According to HSE06, the (111) facet of antifluorite dipotassium hexachloroplatinate (terminated by KCl3 over Pt, from the bulk band edges) has a surface electron affinity of 4.65 eV.
According to r2SCAN+rVV10, C3H11AlOSi (C2/c) (remark: without LO-TO splitting) has a top zone-centre optical mode of 3120 cm-1.
According to r2SCAN, BiCrO4F (C2/m) has an E_form of -1.86 eV/atom.
According to r2SCAN, HfV2Mn3 (P4/mmm, No. 123) (remark: metallic, and in good metals electrons carry most of the heat) has a B/G ratio of 1.28, a longitudinal sound velocity of 4.66 km s⁻¹, a shear wave velocity of 2.88 km s⁻¹, an average elastic wave velocity v_m of 3.18 km s⁻¹, a Debye temperature θ_D of 383 K and a κ_L,min of 0.95 W/m·K.
According to r2SCAN, RbBe2F5 (C2, No. 5) has an avg. Bader vol. (Rb) of 26.6 Å³, an avg. Bader vol. (Be) of 1.3 Å³ and an avg. Bader vol. (F) of 16.5 Å³.
At the HSE06 level, a neutral Ge vacancy (site 4 of 5) in Ge9C (Cm, No. 8) (calculated in a cell of 30 atoms) shows an electronic DOS in a window of about ±0.4 eV centered on the Fermi energy of 0.163 states/eV per atom.
According to r2SCAN, Ti2TaCu6 (P6/mmm, No. 191) has an electronic DOS in a window of about ±0.2 eV centered on the Fermi energy of 0.473 states/eV per atom.
According to HSE06 + SOC, ordered GaSb0.75As0.25 (P-43m, No. 215) has an undoped Seebeck coefficient at 300 K in the density-of-states scattering model of -424 μV/K, an undoped Seebeck coefficient at 600 K in the density-of-states scattering model of -244 μV/K and an undoped Seebeck coefficient at 900 K in the density-of-states scattering model of -180 μV/K.